First-principles data

Q: What does DFT-HSE06 give for ScAsO3 in R3m?
A: The net magnetic moment is 0.00 μB/formula unit.

Task: estimate the DFT-r2SCAN result for Be<sub>18</sub>Co<sub>2</sub>Cr<sub>2</sub>Mo in Fd-3m (remark: the magnetic order is undecided).
Answer: net magnetic moment 4.80 μB/formula unit

Q: What does DFT-HSE06 give for YMoN3 in C2/c?
A: The net magnetic moment is 0.00 μB/formula unit.

Q: What does DFT (LDA) give for CuAl<sub>2</sub> (copper dialuminide) in Pnma?
A: The net magnetic moment is 0.00 μB/formula unit.

Q: What does DFT-r2SCAN give for Al<sub>5</sub>Mn<sub>2</sub>Ti in I4/mmm?
A: The net magnetic moment is 5.56 μB/formula unit.

Task: estimate the DFT-r2SCAN result for LiSmSn2 in Cmcm (remark: 4f moments left out).
Answer: net magnetic moment 0.00 μB/formula unit

Task: estimate the DFT-r2SCAN result for LiEuS<sub>2</sub>O<sub>8</sub> in P-4n2.
Answer: net magnetic moment 6.0 μB/formula unit

Q: What does DFT-PBEsol give for infinite-layer FeSrO<sub>2</sub> (remark: other calculations of this phase find no net moment)?
A: The net magnetic moment is 3.21 μB/formula unit.

Task: estimate the DFT-r2SCAN result for RhMoSi<sub>2</sub> in P2<sub>1</sub>.
Answer: net magnetic moment 0.00 μB/formula unit

Task: estimate the DFT-r2SCAN result for Bi<sub>3</sub>PbTaHf<sub>3</sub> in R3.
Answer: net magnetic moment 0.00 μB/formula unit

Task: estimate the DFT-r2SCAN result for VLi<sub>4</sub>O<sub>4</sub>F in Cc.
Answer: net magnetic moment 0.00 μB/formula unit

Q: What does PBEsol+SOC give for Pd<sub>5</sub>TiSi<sub>4</sub> in P4/mmm (remark: another spin order may be lower)?
A: The net magnetic moment is 0.85 μB/formula unit.

Task: estimate the DFT (LDA) result for PbCrO<sub>4</sub> (lead chromate) in Cmmm (remark: another spin order may be lower).
Answer: net magnetic moment 1.97 μB/formula unit

Task: estimate the HISS result for Bi<sub>2</sub>FeF<sub>8</sub> in C2/m (remark: other calculations of this phase find no net moment).
Answer: net magnetic moment 4.00 μB/formula unit

Q: What does DFT-PBE give for CuFe<sub>2</sub>O<sub>4</sub> (copper(II) ferrite) in Fd-3m?
A: The net magnetic moment is 3.00 μB/formula unit.

Q: What does r2SCAN+U give for CrF<sub>3</sub> (chromium trifluoride) in I4/mcm?
A: The net magnetic moment is 0.00 μB/formula unit.

Task: estimate the r2SCAN+rVV10 result for C14H28MnN6O4S2 in P-1.
Answer: net magnetic moment 5.00 μB/formula unit

Q: What does DFT-PBEsol give for UCaSi<sub>4</sub> in C2/c (remark: another spin order may be lower)?
A: The net magnetic moment is 2.33 μB/formula unit.

Q: What does r2SCAN+U give for CoAlF5 in Immm?
A: The net magnetic moment is 0.00 μB/formula unit.

Task: estimate the DFT-r2SCAN result for SrAg3F6 in P21/c (remark: the magnetic order is undecided).
Answer: net magnetic moment 0.00 μB/formula unit

Q: What does r2SCANh give for BeB<sub>2</sub>O<sub>4</sub> in I-4?
A: The net magnetic moment is 0.00 μB/formula unit.

Task: estimate the DFT-PBE result for La<sub>2</sub>GeHI in R3m.
Answer: net magnetic moment 0.00 μB/formula unit

Task: estimate the revPBE result for NiCaOS in Pmmm (remark: another spin order may be lower).
Answer: net magnetic moment 0.95 μB/formula unit

Q: What does r2SCAN+rVV10 give for Y<sub>3</sub>Si<sub>2</sub>C<sub>2</sub> in Cmmm?
A: The net magnetic moment is 0.00 μB/formula unit.